Computed values

Nb₃Te₂ (I4/mmm) by r2SCAN+rVV10 → rms displacement along one axis at 298 K (Nb) 0.080 Å, rms displacement along one axis at 298 K (Te) 0.088 Å
orthorhombic palladium diselenide by r2SCAN+rVV10 → rms displacement along one axis at 298 K (Pd) 0.116 Å, rms displacement along one axis at 298 K (Se) 0.107 Å
DyCo₂Ge₂ (I4/mmm) by DFT-r2SCAN → rms displacement along one axis at 298 K (Dy) 0.078 Å, rms displacement along one axis at 298 K (Co) 0.072 Å, rms displacement along one axis at 298 K (Ge) 0.070 Å
Hg₃AsS₄Cl (P6₃mc) by r2SCAN+rVV10 → rms displacement along one axis at 298 K (Hg) 0.164 Å, rms displacement along one axis at 298 K (As) 0.120 Å, rms displacement along one axis at 298 K (S) 0.127 Å, rms displacement along one axis at 298 K (Cl) 0.150 Å
In₂CrF₅ (P1̄) by r2SCAN+U+rVV10 → rms displacement along one axis at 298 K (In) 0.166 Å, rms displacement along one axis at 298 K (Cr) 0.108 Å, rms displacement along one axis at 298 K (F) 0.143 Å
InAsF₆ (R3̄) by DFT-r2SCAN → rms displacement along one axis at 298 K (In) 0.244 Å, rms displacement along one axis at 298 K (As) 0.162 Å, rms displacement along one axis at 298 K (F) 0.220 Å
KNaSi₂O₅ (P2₁/c) by DFT-r2SCAN → rms displacement along one axis at 298 K (K) 0.135 Å, rms displacement along one axis at 298 K (Na) 0.112 Å, rms displacement along one axis at 298 K (Si) 0.082 Å, rms displacement along one axis at 298 K (O) 0.107 Å
SrMnN₂ (P2₁/c) by DFT-r2SCAN → rms displacement along one axis at 298 K (Sr) 0.101 Å, rms displacement along one axis at 298 K (Mn) 0.086 Å, rms displacement along one axis at 298 K (N) 0.113 Å
phospham (P2/c) by DFT-r2SCAN → rms displacement along one axis at 298 K (P) 0.062 Å, rms displacement along one axis at 298 K (N) 0.082 Å, rms displacement along one axis at 298 K (H) 0.190 Å
AlBS3 (Cmc21) by r2SCAN+rVV10 → rms displacement along one axis at 298 K (Al) 0.085 Å, rms displacement along one axis at 298 K (B) 0.086 Å, rms displacement along one axis at 298 K (S) 0.082 Å
NiRuF6 (R-3) by r2SCAN+U → rms displacement along one axis at 298 K (Ni) 0.085 Å, rms displacement along one axis at 298 K (Ru) 0.077 Å, rms displacement along one axis at 298 K (F) 0.109 Å
LaTeF (P6₃/mmc) by DFT-r2SCAN → rms displacement along one axis at 298 K (La) 0.083 Å, rms displacement along one axis at 298 K (Te) 0.091 Å, rms displacement along one axis at 298 K (F) 0.101 Å
La(CN₂)F (P2₁/m) by DFT-r2SCAN → rms displacement along one axis at 298 K (La) 0.078 Å, rms displacement along one axis at 298 K (C) 0.089 Å, rms displacement along one axis at 298 K (N) 0.105 Å, rms displacement along one axis at 298 K (F) 0.102 Å
YSc₃O₆ (P2₁/m) by DFT-r2SCAN → rms displacement along one axis at 298 K (Y) 0.061 Å, rms displacement along one axis at 298 K (Sc) 0.063 Å, rms displacement along one axis at 298 K (O) 0.070 Å
Gd7CoI12 (P1) by r2SCAN+rVV10 → rms displacement along one axis at 298 K (Gd) 0.111 Å, rms displacement along one axis at 298 K (Co) 0.094 Å, rms displacement along one axis at 298 K (I) 0.135 Å
NaBaP₃O₉ (P2₁2₁2₁) by DFT-r2SCAN → rms displacement along one axis at 298 K (Na) 0.129 Å, rms displacement along one axis at 298 K (Ba) 0.100 Å, rms displacement along one axis at 298 K (P) 0.093 Å, rms displacement along one axis at 298 K (O) 0.115 Å
Pr(SO₄)Cl (P2₁/c) by DFT-r2SCAN → rms displacement along one axis at 298 K (Pr) 0.085 Å, rms displacement along one axis at 298 K (S) 0.079 Å, rms displacement along one axis at 298 K (Cl) 0.100 Å, rms displacement along one axis at 298 K (O) 0.113 Å
κ-gallium(III) oxide (Pna2₁) by DFT-r2SCAN → rms displacement along one axis at 298 K (Ga) 0.066 Å, rms displacement along one axis at 298 K (O) 0.075 Å
sarcopside-type nickel(II) phosphate (P2₁/c) by r2SCAN+U → rms displacement along one axis at 298 K (Ni) 0.070 Å, rms displacement along one axis at 298 K (P) 0.062 Å, rms displacement along one axis at 298 K (O) 0.078 Å
CuCrSbO6 (P42nm) by r2SCAN+U → rms displacement along one axis at 298 K (Cu) 0.057 Å, rms displacement along one axis at 298 K (Cr) 0.056 Å, rms displacement along one axis at 298 K (Sb) 0.053 Å, rms displacement along one axis at 298 K (O) 0.073 Å
GdBi₂AuO₆ (P2/m) by DFT-r2SCAN → rms displacement along one axis at 298 K (Gd) 0.078 Å, rms displacement along one axis at 298 K (Bi) 0.078 Å, rms displacement along one axis at 298 K (Au) 0.072 Å, rms displacement along one axis at 298 K (O) 0.091 Å
Zn₃Mo₂O₉ (P2₁/m) by DFT-r2SCAN → rms displacement along one axis at 298 K (Zn) 0.104 Å, rms displacement along one axis at 298 K (Mo) 0.088 Å, rms displacement along one axis at 298 K (O) 0.130 Å
HgCd₂Te₃ (Cmc2₁) by r2SCAN+rVV10 → rms displacement along one axis at 298 K (Hg) 0.200 Å, rms displacement along one axis at 298 K (Cd) 0.168 Å, rms displacement along one axis at 298 K (Te) 0.146 Å
K2PtBr4 (P4/mmm) by r2SCAN+rVV10 → rms displacement along one axis at 298 K (K) 0.169 Å, rms displacement along one axis at 298 K (Pt) 0.137 Å, rms displacement along one axis at 298 K (Br) 0.157 Å
Y₃AlO₆ (R3̄) by DFT-r2SCAN → rms displacement along one axis at 298 K (Y) 0.062 Å, rms displacement along one axis at 298 K (Al) 0.065 Å, rms displacement along one axis at 298 K (O) 0.073 Å
BaMn2AsP (I4mm) by DFT-r2SCAN → rms displacement along one axis at 298 K (Ba) 0.111 Å, rms displacement along one axis at 298 K (Mn) 0.091 Å, rms displacement along one axis at 298 K (As) 0.090 Å, rms displacement along one axis at 298 K (P) 0.091 Å
silver(II) fluoride (Pbcn) by r2SCAN+rVV10 → rms displacement along one axis at 298 K (Ag) 0.104 Å, rms displacement along one axis at 298 K (F) 0.130 Å